{"formula": "C₂N₄Sn", "sg": "Pn3̄m, No. 224", "xc": "SCAN+rVV10", "cell volume V [Å³]": 385.7, "number of formula units Z": 2}
{"formula": "Al₂SiTi", "sg": "I4/mmm, No. 139", "xc": "SevenNet-l3i5 (machine-learned potential)", "volume of the unit cell (Z = 2) [Å³]": 121.1}
{"formula": "Co₃Re₂Zn", "sg": "P3̄m1, No. 164", "xc": "DFT (PBEsol)", "remark": "doubtful: this method may have relaxed the cell to another structure than the given one", "volume of the conventional unit cell (Z = 2) [Å³]": 144.5}
{"formula": "Nb₂S₂SeTe", "sg": "P3m1, No. 156", "xc": "DFT-LDA", "unit cell volume [Å³]": 123.8, "number of atoms in the cell": 6, "volume per atom [Å³]": 20.63}
{"formula": "Ta3MoCo2", "sg": "Fmm2", "xc": "DFT (r2SCAN)", "conventional cell volume [Å³]": 359.5, "number of atoms in the cell": 24}
{"formula": "Cu₆Ti₅W", "sg": "Cmmm, No. 65", "xc": "hybrid DFT (HSE06)", "unit cell volume (Z = 2) [Å³]": 342.4, "volume per atom [Å³]": 14.27}
{"formula": "FeGe₂Pt", "sg": "C2/m, No. 12", "xc": "DFT (r2SCAN)", "unit cell volume [Å³]": 246.1, "number of formula units Z": 4, "volume per atom [Å³]": 15.38}
{"formula": "Np3Zr3Ru4Hg2", "sg": "P4/mmm", "xc": "DFT (PBE)", "unit cell volume [Å³]": 242.3, "number of formula units Z": 1, "volume per atom [Å³]": 20.19}
{"formula": "InN₄PZn₂", "sg": "I4̄, No. 82", "xc": "DFT (r2SCAN)", "unit-cell volume (16 atoms) [Å³]": 184.8, "volume per atom [Å³]": 11.55}
{"formula": "FeGeTi", "sg": "P6₃/mmc, No. 194", "xc": "DFT (PBEsol)", "cell volume V (Z = 2) [Å³]": 77.82, "volume per atom [Å³]": 12.97}
{"formula": "As₂SSn", "sg": "Pmn2₁, No. 31", "xc": "vdW-DF-cx", "unit-cell volume [Å³]": 181.9, "number of atoms in the cell": 8}
{"formula": "Al₂CrO₁₁V₂", "sg": "Cm, No. 8", "xc": "DFT (r2SCAN)", "cell volume [Å³]": 424.0, "number of atoms in the cell": 32}
{"formula": "RhW", "sg": "P4/mmm, No. 123", "xc": "SevenNet-l3i5 (machine-learned potential)", "unit cell volume (2 atoms) [Å³]": 30.29, "volume per atom [Å³]": 15.14}
{"formula": "BaGd₂S₃", "sg": "C2/m, No. 12", "xc": "DFT (r2SCAN)", "unit cell volume (12 atoms) [Å³]": 297.9}
{"formula": "NbSe (niobium monoselenide)", "sg": "P6₃/mmc, No. 194", "xc": "vdW-DF3-opt1", "unit cell volume [Å³]": 70.17, "number of atoms in the cell": 4}
{"formula": "BaKSb", "sg": "P6₃/mmc, No. 194", "xc": "hybrid DFT (HSE06)", "cell volume (6 atoms) [Å³]": 236.9}
{"formula": "Ba₃B₂N₄ (barium nitridoborate)", "sg": "Pnna, No. 52", "xc": "DFT (r2SCAN)", "conventional cell volume [Å³]": 538.9, "number of atoms in the cell": 36}
{"formula": "Pt₅Zn₃", "sg": "Cmmm, No. 65", "xc": "DFT (r2SCAN)", "cell volume [Å³]": 232.3, "number of atoms in the cell": 16}
{"formula": "O₄SnV", "sg": "Pnc2, No. 30", "xc": "rSCAN", "volume of the unit cell (Z = 2) [Å³]": 129.7, "volume per atom [Å³]": 10.81}
{"formula": "Ag2ZnSnS4", "sg": "I-42m", "xc": "PET-OMat-S (machine-learned potential)", "conventional cell volume [Å³]": 376.5, "number of atoms in the cell": 16}
{"formula": "BrCl₂InRb₂", "sg": "I4/mmm, No. 139", "xc": "optB86b-vdW", "volume of the unit cell (12 atoms) [Å³]": 424.6}
{"formula": "SiSn", "sg": "R3m, No. 160", "xc": "GFN1-xTB (tight binding)", "volume of the conventional unit cell (hexagonal axes) [Å³]": 820.0, "number of atoms in the cell": 30}
{"formula": "HgMg₆Pb₂", "sg": "P6̄2m, No. 189", "xc": "DFT (r2SCAN)", "cell volume V (Z = 1) [Å³]": 209.8}
{"formula": "2H-aluminum monophosphide", "xc": "DFT (PBEsol)", "conventional cell volume (Z = 2) [Å³]": 81.85}